With r2SCAN meta-GGA, we obtain for the tetragonal CuMnAs (100) surface (terminated by a half layer of CuMnAs, with CuMnAs beneath) a γ_surf of 0.95 J m-2.